Simulation summary

Within derived from diffusion Monte Carlo on cohesion (with LDA's fixed nodes) and from the RPA on formation and cohesion (on r2SCAN's orbitals), C2H9P2O6N [P-1] is found to have a shortfall of the RPA's cohesive energy of 0.23 eV per atom.